| crystal | symmetry | experimental value | functional | result |
|---|---|---|---|---|
| Fe₅Pd₂Pt₅ | C2/m | - | r2SCAN | saturation magnetization 1.25 T; spin polarization at E_F -50 % |
| ZrTi₂Te₄ | C2/m | - | r2SCAN+rVV10 | saturation magnetization 0.11 T; spin polarization at E_F 16 % |
| Tl2USnSe4 | P2/m | - | r2SCAN+rVV10 | saturation magnetization 0.099 T |
| ScV₄Si₃ | Amm2 | - | r2SCAN | saturation magnetization 0.013 T; spin polarization at E_F -15 % |
| CsCuOsBr₆ | P312 | - | r2SCAN+rVV10 | saturation magnetization 0.077 T |
| eta-carbide-type Ti₄Ir₂O | - | - | r2SCAN | saturation magnetization 0.075 T; spin polarization at E_F -26 % |
| RbCaCoCl₅ | C2/c | - | r2SCAN+U+rVV10 | saturation magnetization 0.15 T |
| RaMn3(PO4)3 | Imma | - | r2SCAN+U | saturation magnetization 0.65 T |
| Zr₂FeCo | P4/mmm | - | r2SCAN | saturation magnetization 0.24 T; spin polarization at E_F 31 % |
| Y₁₂Co₆Bi | Im3̄ | - | r2SCAN | saturation magnetization 0.027 T; spin polarization at E_F 61 % |
| Ca₁₂P₅N₂ | C2/m | - | r2SCAN+rVV10 | saturation magnetization 0.069 T; spin polarization at E_F 89 % |
| PaCoPN | P4/nmm | - | r2SCAN | saturation magnetization 0.13 T; spin polarization at E_F -8 % |
| Co₂CrAl | Fm3̄m | saturation moment per atom = 0.388 μB | r2SCAN | saturation magnetization 0.77 T; spin polarization at E_F 97 % |
| Cs₂RbVCl₆ | Fm3̄m | - | r2SCAN+U+rVV10 | saturation magnetization 0.073 T |
| La₂Y₂CBi₂ | I4/mmm | - | r2SCAN+rVV10 | saturation magnetization 0.066 T; spin polarization at E_F 25 % |
| C24H32N10NiO10 | P-1 | - | r2SCAN+rVV10 | saturation magnetization 0.034 T |